DFT results

[r2SCAN+U and HSE06] Sr₂MnSi₂O₇ melilite: longitudinal e_max = 0.08 C/m2, maximum longitudinal piezoelectric coefficient d_33* = 0.9 pC/N, maximum shear piezoelectric response d_shear = 3.1 pC/N, unsigned hydrostatic piezo coefficient d_h = 0.0 pC/N, maximum longitudinal piezoelectric voltage coefficient = 11.3 mV m/N, square of the maximum thickness-mode electromechanical coupling factor = 0.1 %